First-principles data

At the PBEsol+DMFT level, MoTaAlC (space group P-6m2, no. 187) shows an electronic specific heat coefficient of 3.856 mJ/(mol K²).
According to PBEsol+DMFT, NiCo2GeSi2 (space group P4mm, no. 99) has an electronic specific heat coefficient of 16.086 mJ/(mol K²).